| formula | space group | case | experiment | method | computed band gap [eV] |
|---|---|---|---|---|---|
| cubic ordered Si₀.₃₇₅Ge₀.₆₂₅ | P-43m | (001) in-plane biaxial strain of -0.5% | - | PBE0@PBE | 1.44 |
| rhombohedral LuNaSe₂ | R-3m | - | - | HSE06 hybrid DFT | 2.71 |
| tetragonal AlBN₂ | P-4m2 | - | - | GW (G₀W₀@PBE) | 4.52 |
| B1 PbSe | - | - | band gap 0.26 eV (halite, 298 K) | PBE0 | 1.35 |